First-principles data

trigonal Fe$_{2}$Co [#164]
functional: G0W0@PBEsol
inelastic lifetime τ of 2 eV electrons from PBEsol-based G0W0: 3.3 fs
electron inelastic mean free path at 2 eV (G0W0 on top of PBEsol): 1.1 nm
electron inelastic mean free path at 5 eV (G0W0 on top of PBEsol): 1.1 nm
hole lifetime at 2 eV (G0W0 on PBEsol): 4.4 fs
inelastic mean free path λ$_{h}$ for holes at 2 eV from one-shot GW with a PBEsol starting point: 0.8 nm
λ$_{maj}$/λ$_{min}$ for 2 eV electrons (G0W0/PBEsol): 21.5